Y4Ir2InGe4 (space group C2/m) | DFT-r2SCAN | E above hull: 17 meV/atom | cohesion energy: 5.35 eV/atom | electronic density of states at the Fermi level N(E_F): 0.51 per eV per atom | unrenormalized Sommerfeld coefficient γ_0: 13.3 mJ/(mol K²) | crystal density: 8.45 g/cm^3 | formation energy with SOC: -0.927 eV/atom